First-principles data

In3Sn (C2/m) / DFT (PBEsol) / unit-cell volume (8 atoms) 207.1 Å³